Simulation summary

## NiSb3 (space group Im-3)
r2SCAN results
rms Fermi velocity: 0.49 ×10⁶ m/s
logarithmic moment ωln of the Eliashberg function: 12 meV
ħω̄_2: 15 meV
electron-phonon coupling constant λ times mean square phonon energy: 91 meV²
λ-weighted median phonon energy: 13 meV
high-energy cut-off of the phonon spectrum: 27 meV

## hexagonal CaMgGa (space group #189)
r2SCAN results
rms Fermi velocity: 0.52 ×10⁶ m/s
logarithmic moment ωln of the Eliashberg function: 14 meV
ħω̄_2: 18 meV
electron-phonon coupling constant λ times mean square phonon energy: 110 meV²
λ-weighted median phonon energy: 15 meV
high-energy cut-off of the phonon spectrum: 32 meV